DFT results

PBEsol run on K2SO4 (potassium sulphate) (#62) finished: unit cell volume = 430.1 Å³, number of atoms in the cell = 28
PET-OMat-S (machine-learned potential) run on Hf4Sn2CN (#164) finished: unit cell volume = 137.3 Å³, number of formula units Z = 1
MS-B86bl run on BeMg3S4 (#121) finished: unit cell volume (16 atoms) = 333.3 Å³
HSEsol run on LiAlSnSe4 (#82) finished: unit cell volume (Z = 2) = 361.9 Å³
r2SCAN run on ThCoSi3 (#107) finished: unit cell volume = 163.2 Å³, number of atoms in the cell = 10
r2SCAN run on PdPtGe2 (#31) finished: unit cell volume (8 atoms) = 130.3 Å³
MS-PBEl run on PbSn4ZnSe6 (#10) finished: unit cell volume = 321.0 Å³, number of formula units Z = 1
MACE-MPA-0 (machine-learned potential) run on LaGa3 (#221) finished: unit cell volume = 89.29 Å³, number of atoms in the cell = 4
r2SCAN run on TmPaO4 (#123) finished: unit cell volume (6 atoms) = 75.24 Å³
PET-OMat-S (machine-learned potential) run on TiIr4Ge3 (#139) finished: unit cell volume = 239.6 Å³, number of atoms in the cell = 16
r2SCAN run on RhNi2Zn3 (#123) finished: unit cell volume = 72.92 Å³, number of formula units Z = 1
MACE-MPA-0 (machine-learned potential) run on SnSi7GeC7 (#160) finished: unit cell volume (hexagonal axes, Z = 3) = 592.1 Å³, volume per atom = 12.33 Å³